Computed values

Formula; Symmetry; Functional; Predicted Ce³⁺ 5d level position below the host CBM [eV]
NaLa2Al3Hf2O12; I41/acd; r2SCAN+U, at the ground state's structure; 0.52
Sr3SiO5; P4/ncc; r2SCAN+U, at the ground state's structure; 1.21
CaLaAlSiN4; P21; PBEsol, at the ground state's structure; 0.40
LaOBr; I4/mmm; PBEsol, at the ground state's structure; 0.48
KLaSiO4; Pnma; r2SCAN+U, at the ground state's structure; 0.08
Sr2Ca(BO3)2; C2/m; PBEsol, at the ground state's structure; 0.76
Ba2Sr4AlSiO9F; I-4; r2SCAN+U, at the ground state's structure; 1.66
CaLa5Si12ON21; P1; r2SCAN+U, at the ground state's structure; 0.53